Calculated properties

Q: What does PBEsol give for wurtzite zinc telluride [No. 186]?
A: The conventional cell volume is 111.7 Å³ and the number of atoms in the cell is 4.

Q: What does PET-MAD-S 1.6 (machine-learned potential) give for HfZrNb<sub>2</sub>N<sub>4</sub> [No. 156]?
A: The unit-cell volume (8 atoms) is 89.60 Å³.

Q: What does r²SCAN give for Zr<sub>2</sub>Ru<sub>3</sub>Al [No. 123]?
A: The conventional cell volume (6 atoms) is 96.06 Å³ and the volume per atom is 16.01 Å³.

Q: What does r²SCAN give for VTaO<sub>4</sub> [No. 36]?
A: The unit-cell volume is 279.3 Å³ and the number of atoms in the cell is 24.